{"compound": "monoclinic Ag₂Cr₃Hf₄Si₃O₂₄", "space_group": "C2, #5", "method": "r²SCAN", "unit cell volume (Z = 2) [Å³]": 1113}
{"compound": "orthorhombic CaAlB₄", "space_group": "Cmmm, #65", "method": "r²SCAN", "unit cell volume (24 atoms) [Å³]": 244.1}
{"compound": "trigonal CdZn₂Se₃", "space_group": "P3m1, #156", "method": "Stillinger-Weber (force field)", "unit cell volume (6 atoms) [Å³]": 145.8, "volume per atom [Å³]": 24.30}
{"compound": "orthorhombic NbVN₂", "space_group": "Ama2, #40", "method": "MACE-MPA-0 (machine-learned potential)", "unit cell volume [Å³]": 312.2, "number of atoms in the cell": 32}